Computed values

* Th13O14Te12 in P-3m1: r2SCAN+rVV10 total spin moment 0.00 μB/formula unit
* TaWTcC2N in Amm2: DFT (PBEsol) magnetic moment 0.00 μB per formula unit